Calculations on orthorhombic scandium(III) selenide (Sc2Se3) (space group Immm, no. 71) with r²SCAN yield an electron effective mass m* of 0.49 m_0.

With r2SCAN with hybrid band edges, we obtain for the a-Ti0.9Sc0.1O1.95/1L-WSe2 interface (remark: a learned potential made the glass; this method failed its lab check) a VBM of WSe2 relative to Ti0.9Sc0.1O1.95 of 3.301 eV.

With MACE-MPA-0+D3(BJ) (machine-learned potential), we obtain for thortveitite-type scandium pyrogermanate (ε_biax = +1.5% in the (100) plane, all other strains zero) a min. optical phonon freq. at Γ (imag. as negative) of -32.43 cm^-1.

Calculations on BaSi2 (space group P4332) (+0.75% biaxial strain in the (001) plane) with TPSS (remark: doubtful: the gap is so narrow that the bands may be crossed or inverted) yield a calculated E_gap of 0.02 eV. In the lab, unstrained BaSi2 (orthorhombic, BaSi2 type, Pnma) shows a band gap of 1.3 eV (300 K, indirect; one of two listed values).

With r²SCAN, we obtain for trigonal AuMg3 (space group P-3c1, no. 165) a volume-normalized absorption cross section of a small nanosphere in water (400–700 nm) of 13 μm²/μm³ and a volume-normalized absorption cross section of a small nanosphere in water (700–1350 nm) of 3.7 μm²/μm³.

Calculations on SrMgNiGe2 (space group I-4m2) with r²SCAN yield a CIE 1976 lightness of 75, a CIELAB red-green coordinate a* of -8, a CIE b* of 1 and a chroma in the CIE L*a*b* colour space of 8.

Calculations on Ag3AuSe3 (space group P-1) with r²SCAN yield a resistivity × MFP, worst axis of 129 ×10⁻¹⁶ Ω m².

Calculations on monoclinic SnPmCsS3 (space group P21/m, no. 11) with r2SCAN+rVV10 yield an electron DOS mass m_de of 0.95 m_0, an effective density of states in the conduction band at room temperature of 2.3e+19 cm⁻³, a spacing of the two lowest CBs of 0.48 eV, a hole effective mass m_h* of 1.4 m_0, a hole DOS effective mass of 4.9 m_0 and a valence band effective density of states N_v at room temperature of 2.7e+20 cm⁻³.

Calculations on triclinic W5ZnCu4O20 (space group P1, no. 1) with r2SCAN+U yield an E_hull of 2 meV per atom and a mass per unit volume of 7.77 g/cm3.

Calculations on monoclinic ordered Hf0.75Zr0.25O2 (space group Pm, no. 6) with GGA-PBEsol yield an E_f of -3.47 eV atom⁻¹.

With r2SCAN+U, we obtain for a disordered solid solution of BaMoxSn1−xO3 (x = 0.25) (space group Pm-3m, no. 221) a mean separation between nearest-neighbor molybdenum and oxygen atoms of 2.05 angstrom and a mean separation between nearest-neighbor tin and oxygen atoms of 2.06 angstrom.

Calculations on tetragonal Zn4RuSc5 (space group P4/mmm, no. 123) with r²SCAN yield an incompressibility of 93 GPa.

Calculations on Y2Pd5Zn5 (space group Pmmm) with r²SCAN yield a nearest-neighbour Zn–Zn distance of 2.58 angstrom, a minimum palladium–zinc bond distance d_min of 2.60 angstrom and a minimum yttrium–palladium bond distance d_min of 2.91 angstrom.

Calculations on TcO2F3 (space group P-1) with r2SCAN+rVV10 yield an incompressibility of 17 GPa.

Calculations on InGaSb2(001) [zincblende (100)] on top of tetragonal PbTiO3(100) with r2SCAN+rVV10 yield an ideal work of separation (W_sep) of 0.70 J/m^2, a shortest interfacial contact distance of 1.94 angstrom and an interface dipole Δ of 0.96 eV.

With r²SCAN, we obtain for orthorhombic Rh4La3Ge4 (space group Immm, no. 71) a total magnetic moment per atom of 0.00 μ_B/atom.

With r²SCAN, we obtain for monoclinic Co5Fe3 (space group C2, no. 5) a DOS(E_F) of 0.57 per eV per atom.

Calculations on tetragonal ZrTlCs2OF5 (space group I4mm, no. 107) with HSE yield a calculated E_g (direct) of 5.60 eV, a calculated E_g^SOC of 5.11 eV and a calculated direct gap E_g,dir with spin-orbit coupling included of 5.22 eV.

Calculations on monoclinic PaSr2Na3Se6 (space group C2/m, no. 12) with r2SCAN+rVV10 yield an E(VB) − E(VB−1) of 0.17 eV.

With r2SCAN+rVV10, we obtain for monoclinic PtN2H8O2Cl2 (space group P21/m, no. 11) an electron DOS mass m_de of 3.5 m_0, an effective density of states in the conduction band at room temperature of 1.6e+20 cm⁻³, a spacing of the two lowest CBs of 0.01 eV, a hole effective mass m_h* of 3.4 m_0, a hole DOS effective mass of 4.1 m_0 and a valence band effective density of states N_v at room temperature of 2.1e+20 cm⁻³.

With r²SCAN, we obtain for HfFe2Al10 (space group Cmcm) a DOS at the Fermi level (SOC included) of 0.23 per eV per atom and an atomization energy per atom with SOC of 4.18 eV atom⁻¹.

Calculations on monoclinic C4H2O4N2 (space group P21/c, no. 14) with r2SCAN+rVV10 yield an E_hull of 145 meV per atom, a cohesive energy per atom of 5.38 eV atom⁻¹ and a mass per unit volume of 2.08 g/cm3.

With GGA-PBEsol, we obtain for the trigonal ZnPd2Mg6(11-20) surface (space group P-3m1, no. 164) (d_slab = 9.2 Å) a work function Φ of 3.86 eV.

With r2SCAN+rVV10, we obtain for monoclinic Dy2Na3SbTe6 (space group C2/m, no. 12) an electron DOS mass m_de of 2.4 m_0, an effective density of states in the conduction band at room temperature of 9e+19 cm⁻³, a spacing of the two lowest CBs of 0.03 eV, a hole effective mass m_h* of 0.96 m_0, a hole DOS effective mass of 3.2 m_0 and a valence band effective density of states N_v at room temperature of 1.5e+20 cm⁻³.